Computed values

Task: estimate the HSE06 + SOC result for the In$_{0.25}$Ga$_{0.75}$As$_{0.9375}$P$_{0.0625}$/ZnS$_{0.4375}$Se$_{0.1875}$Te$_{0.375}$ heterojunction on a (110) GaAs substrate (remark: this method failed a lab check: barrier for electrons).
Answer: conduction band offset (ZnS$_{0.4375}$Se$_{0.1875}$Te$_{0.375}$ relative to In$_{0.25}$Ga$_{0.75}$As$_{0.9375}$P$_{0.0625}$) 0.461 eV

Q: What does HSE06 + SOC give for the In$_{0.75}$Al$_{0.0625}$Ga$_{0.1875}$As$_{0.6875}$P$_{0.3125}$/InAsP (87.5% P) heterojunction on a (001) InP substrate?
A: The conduction band offset (InAs$_{0.125}$P$_{0.875}$ relative to In$_{0.75}$Al$_{0.0625}$Ga$_{0.1875}$As$_{0.6875}$P$_{0.3125}$) is 0.135 eV, the valence band offset (In$_{0.75}$Al$_{0.0625}$Ga$_{0.1875}$As$_{0.6875}$P$_{0.3125}$ relative to InAs$_{0.125}$P$_{0.875}$) is 0.238 eV, the calculated band gap E$_g$ of In$_{0.75}$Al$_{0.0625}$Ga$_{0.1875}$As$_{0.6875}$P$_{0.3125}$ is 0.861 eV and the calculated band gap E$_g$ of InAs$_{0.125}$P$_{0.875}$ is 1.234 eV.